Computed values

Mg$_{2}$Pd$_{3}$Ga$_{2}$ (C2/m, monoclinic) by DFT-r2SCAN → width of hyperbolic range 0.00 eV, mean interband ε2 from 800 to 2500 nm 32
Ca$_{2}$Ni$_{5}$Ga$_{4}$ (Fmmm, orthorhombic) by DFT-r2SCAN → width of hyperbolic range 0.00 eV, mean interband ε2 from 800 to 2500 nm 39
Y2Ga (I4/mcm) by DFT-r2SCAN → width of hyperbolic range 0.00 eV, mean interband ε2 from 800 to 2500 nm 25
Ni$_{4}$IrGa$_{5}$ (P4/mmm, tetragonal) by DFT-r2SCAN → width of hyperbolic range 0.00 eV, mean interband ε2 from 800 to 2500 nm 17
ThMo$_{2}$Si$_{2}$C (P4/mmm, tetragonal) by DFT-r2SCAN → width of hyperbolic range 0.00 eV, mean interband ε2 from 800 to 2500 nm 33
NiRhSi$_{2}$ (P4mm, tetragonal) by DFT-r2SCAN → width of hyperbolic range 0.00 eV, mean interband ε2 from 800 to 2500 nm 13
Mg$_{5}$InSn$_{2}$ (Immm, orthorhombic) by DFT-r2SCAN → width of hyperbolic range 0.00 eV, mean interband ε2 from 800 to 2500 nm 54
MgMnCu$_{4}$Ga$_{2}$ (P4/mmm, tetragonal) by DFT-r2SCAN → width of hyperbolic range 0.00 eV, mean interband ε2 from 800 to 2500 nm 24
Sr$_{2}$Cu$_{2}$Au (C2/m, monoclinic) by DFT-r2SCAN → width of hyperbolic range 0.00 eV, mean interband ε2 from 800 to 2500 nm 31
La$_{3}$ZnO (Imma, orthorhombic) by r2SCAN+rVV10 → width of hyperbolic range 0.00 eV, mean interband ε2 from 800 to 2500 nm 38
Ta$_{2}$GeC (R3m, rhombohedral) by DFT-r2SCAN → width of hyperbolic range 0.00 eV, mean interband ε2 from 800 to 2500 nm 33
CaMg$_{7}$Zn$_{5}$ (Imm2, orthorhombic) by DFT-r2SCAN → width of hyperbolic range 0.00 eV, mean interband ε2 from 800 to 2500 nm 64